{"formula": "Zr3Ag2OF12", "sg": "R-3m, rhombohedral", "xc": "r2SCAN", "band center of the strongest IR absorption [cm^-1]": 328, "integrated molar absorption coefficient of the strongest IR band [km/mol]": 1279, "sum of IR intensities [km/mol]": 7389, "highest LO frequency of the IR-active modes [cm^-1]": 690}
{"formula": "Gd3NCl6", "sg": "P-1", "xc": "r2SCAN and HSE06", "band center of the strongest IR absorption [cm^-1]": 517, "integrated molar absorption coefficient of the strongest IR band [km/mol]": 755, "sum of IR intensities [km/mol]": 4081, "highest LO frequency of the IR-active modes [cm^-1]": 566}
{"formula": "ZnRb2Br4", "sg": "P21/c, monoclinic", "xc": "r2SCAN+rVV10 and r2SCAN", "band center of the strongest IR absorption [cm^-1]": 211, "integrated molar absorption coefficient of the strongest IR band [km/mol]": 81.9, "sum of IR intensities [km/mol]": 444, "highest LO frequency of the IR-active modes [cm^-1]": 243}
{"formula": "RhLi3H4", "sg": "Cmcm, orthorhombic", "xc": "r2SCAN", "band center of the strongest IR absorption [cm^-1]": 1565, "integrated molar absorption coefficient of the strongest IR band [km/mol]": 1960, "sum of IR intensities [km/mol]": 6038, "highest LO frequency of the IR-active modes [cm^-1]": 1903}
{"formula": "Pd4SrO8", "sg": "R-3m, rhombohedral", "xc": "PBEsol+U", "band center of the strongest IR absorption [cm^-1]": 508, "integrated molar absorption coefficient of the strongest IR band [km/mol]": 4274, "sum of IR intensities [km/mol]": 6947, "highest LO frequency of the IR-active modes [cm^-1]": 603}
{"formula": "MnCa3N3", "sg": "Cmcm, orthorhombic", "xc": "r2SCAN and HSE06", "band center of the strongest IR absorption [cm^-1]": 713, "integrated molar absorption coefficient of the strongest IR band [km/mol]": 1495, "sum of IR intensities [km/mol]": 6626, "highest LO frequency of the IR-active modes [cm^-1]": 810}
{"formula": "Cr2Cs6O7", "sg": "P21/c, monoclinic", "xc": "r2SCAN+U and HSE06", "band center of the strongest IR absorption [cm^-1]": 662, "integrated molar absorption coefficient of the strongest IR band [km/mol]": 1953, "sum of IR intensities [km/mol]": 8485, "highest LO frequency of the IR-active modes [cm^-1]": 795}
{"formula": "Cu2SrS2", "sg": "Pnma, orthorhombic", "xc": "r2SCAN", "band center of the strongest IR absorption [cm^-1]": 210, "integrated molar absorption coefficient of the strongest IR band [km/mol]": 431, "sum of IR intensities [km/mol]": 1181, "highest LO frequency of the IR-active modes [cm^-1]": 289}
{"formula": "double perovskite MnCoSm2O6", "xc": "r2SCAN+U and HSE06", "band center of the strongest IR absorption [cm^-1]": 445, "integrated molar absorption coefficient of the strongest IR band [km/mol]": 1216, "sum of IR intensities [km/mol]": 8917, "highest LO frequency of the IR-active modes [cm^-1]": 678}
{"formula": "MgAgAsO4", "sg": "I-4, tetragonal", "xc": "r2SCAN", "band center of the strongest IR absorption [cm^-1]": 839, "integrated molar absorption coefficient of the strongest IR band [km/mol]": 950, "sum of IR intensities [km/mol]": 3131, "highest LO frequency of the IR-active modes [cm^-1]": 892}
{"formula": "GdNa3Br6", "sg": "P21/c, monoclinic", "xc": "r2SCAN+rVV10 and HSE06", "band center of the strongest IR absorption [cm^-1]": 147, "integrated molar absorption coefficient of the strongest IR band [km/mol]": 126, "sum of IR intensities [km/mol]": 1153, "highest LO frequency of the IR-active modes [cm^-1]": 224}
{"formula": "ZnSe", "sg": "R3m, rhombohedral", "xc": "r2SCAN", "band center of the strongest IR absorption [cm^-1]": 205, "integrated molar absorption coefficient of the strongest IR band [km/mol]": 162, "sum of IR intensities [km/mol]": 339, "highest LO frequency of the IR-active modes [cm^-1]": 249, "measured": "ZnSe (F-43m): zone-centre LO phonon = 32 meV"}
{"formula": "Ni2P2O7", "sg": "C2/m", "xc": "r2SCAN+U and HSE06", "band center of the strongest IR absorption [cm^-1]": 1060, "integrated molar absorption coefficient of the strongest IR band [km/mol]": 2242, "sum of IR intensities [km/mol]": 8817, "highest LO frequency of the IR-active modes [cm^-1]": 1261}
{"formula": "V4O9", "sg": "C2/m, monoclinic", "xc": "r2SCAN+U and PBEsol+U", "band center of the strongest IR absorption [cm^-1]": 707, "integrated molar absorption coefficient of the strongest IR band [km/mol]": 2527, "sum of IR intensities [km/mol]": 14452, "highest LO frequency of the IR-active modes [cm^-1]": 1064}
{"formula": "Ba2PdP2O8", "sg": "C2/m, monoclinic", "xc": "r2SCAN", "band center of the strongest IR absorption [cm^-1]": 904, "integrated molar absorption coefficient of the strongest IR band [km/mol]": 2716, "sum of IR intensities [km/mol]": 7965, "highest LO frequency of the IR-active modes [cm^-1]": 1159}
{"formula": "GeI2", "sg": "P63mc, hexagonal", "xc": "r2SCAN+rVV10 and r2SCAN", "band center of the strongest IR absorption [cm^-1]": 62, "integrated molar absorption coefficient of the strongest IR band [km/mol]": 774, "sum of IR intensities [km/mol]": 824, "highest LO frequency of the IR-active modes [cm^-1]": 188}
{"formula": "beta-InI3O9", "xc": "r2SCAN+rVV10 and r2SCAN", "band center of the strongest IR absorption [cm^-1]": 704, "integrated molar absorption coefficient of the strongest IR band [km/mol]": 2155, "sum of IR intensities [km/mol]": 7864, "highest LO frequency of the IR-active modes [cm^-1]": 846}
{"formula": "InAl3B4O12", "sg": "R32, rhombohedral", "xc": "r2SCAN", "band center of the strongest IR absorption [cm^-1]": 1284, "integrated molar absorption coefficient of the strongest IR band [km/mol]": 9240, "sum of IR intensities [km/mol]": 17852, "highest LO frequency of the IR-active modes [cm^-1]": 1453}
{"formula": "ZnAg6F8", "sg": "R-3, rhombohedral", "xc": "r2SCAN", "band center of the strongest IR absorption [cm^-1]": 213, "integrated molar absorption coefficient of the strongest IR band [km/mol]": 948, "sum of IR intensities [km/mol]": 2795, "highest LO frequency of the IR-active modes [cm^-1]": 392}
{"formula": "AlPdLiF6", "sg": "P-31c, trigonal", "xc": "r2SCAN and HSE06", "band center of the strongest IR absorption [cm^-1]": 577, "integrated molar absorption coefficient of the strongest IR band [km/mol]": 790, "sum of IR intensities [km/mol]": 3038, "highest LO frequency of the IR-active modes [cm^-1]": 712}
{"formula": "Bi3SbSe6", "sg": "P21/m, monoclinic", "xc": "r2SCAN+rVV10 and r2SCAN", "band center of the strongest IR absorption [cm^-1]": 76, "integrated molar absorption coefficient of the strongest IR band [km/mol]": 1670, "sum of IR intensities [km/mol]": 4532, "highest LO frequency of the IR-active modes [cm^-1]": 209}
{"formula": "HgCr2O4", "sg": "Fd-3m", "xc": "r2SCAN+U and HSE06", "band center of the strongest IR absorption [cm^-1]": 458, "integrated molar absorption coefficient of the strongest IR band [km/mol]": 3507, "sum of IR intensities [km/mol]": 5018, "highest LO frequency of the IR-active modes [cm^-1]": 663}
{"formula": "AlKF4", "sg": "P21/m, monoclinic", "xc": "r2SCAN", "band center of the strongest IR absorption [cm^-1]": 324, "integrated molar absorption coefficient of the strongest IR band [km/mol]": 330, "sum of IR intensities [km/mol]": 1697, "highest LO frequency of the IR-active modes [cm^-1]": 787}
{"formula": "WCl4", "sg": "P-1", "xc": "r2SCAN+U+rVV10 and HSE06", "band center of the strongest IR absorption [cm^-1]": 354, "integrated molar absorption coefficient of the strongest IR band [km/mol]": 299, "sum of IR intensities [km/mol]": 726, "highest LO frequency of the IR-active modes [cm^-1]": 395}
{"formula": "BeZnSe2", "sg": "Cm, monoclinic", "xc": "r2SCAN", "band center of the strongest IR absorption [cm^-1]": 427, "integrated molar absorption coefficient of the strongest IR band [km/mol]": 333, "sum of IR intensities [km/mol]": 1403, "highest LO frequency of the IR-active modes [cm^-1]": 532}
{"formula": "KEuPS4", "sg": "Pnma", "xc": "r2SCAN+rVV10 and HSE06", "band center of the strongest IR absorption [cm^-1]": 557, "integrated molar absorption coefficient of the strongest IR band [km/mol]": 501, "sum of IR intensities [km/mol]": 1787, "highest LO frequency of the IR-active modes [cm^-1]": 599}
{"formula": "Ga2SrTe4", "sg": "Cccm, orthorhombic", "xc": "r2SCAN+rVV10 and r2SCAN", "band center of the strongest IR absorption [cm^-1]": 181, "integrated molar absorption coefficient of the strongest IR band [km/mol]": 457, "sum of IR intensities [km/mol]": 1293, "highest LO frequency of the IR-active modes [cm^-1]": 224}
{"formula": "MnAgO2", "sg": "Cmcm, orthorhombic", "xc": "r2SCAN+U and HSE06", "band center of the strongest IR absorption [cm^-1]": 496, "integrated molar absorption coefficient of the strongest IR band [km/mol]": 1247, "sum of IR intensities [km/mol]": 2312, "highest LO frequency of the IR-active modes [cm^-1]": 704}
{"formula": "RbIO2F2", "sg": "Pca21, orthorhombic", "xc": "r2SCAN", "band center of the strongest IR absorption [cm^-1]": 796, "integrated molar absorption coefficient of the strongest IR band [km/mol]": 401, "sum of IR intensities [km/mol]": 1781, "highest LO frequency of the IR-active modes [cm^-1]": 858}
{"formula": "hexagonal perovskite MgBa3Sb2O9", "xc": "r2SCAN", "band center of the strongest IR absorption [cm^-1]": 295, "integrated molar absorption coefficient of the strongest IR band [km/mol]": 1892, "sum of IR intensities [km/mol]": 9464, "highest LO frequency of the IR-active modes [cm^-1]": 747}
{"formula": "GdKP4O12", "sg": "C2/c, monoclinic", "xc": "r2SCAN and HSE06", "band center of the strongest IR absorption [cm^-1]": 986, "integrated molar absorption coefficient of the strongest IR band [km/mol]": 2083, "sum of IR intensities [km/mol]": 13091, "highest LO frequency of the IR-active modes [cm^-1]": 1352}
{"formula": "MoNa3O3F3", "sg": "R3, rhombohedral", "xc": "r2SCAN", "band center of the strongest IR absorption [cm^-1]": 835, "integrated molar absorption coefficient of the strongest IR band [km/mol]": 1654, "sum of IR intensities [km/mol]": 3380, "highest LO frequency of the IR-active modes [cm^-1]": 937}